{"compound": "Gd2ZrO5", "space_group": "Cmcm", "method": "r2SCAN, with HSE06's ε∞", "highest Γ-point phonon frequency including LO–TO splitting [1/cm]": 758, "zero-frequency birefringence": 0.77}